{"compound": "CsRbBa2Hf2Ta2O12", "space_group": "Amm2", "method": "r²SCAN", "unit-cell volume [Å³]": 611.6, "number of atoms in the cell": 40}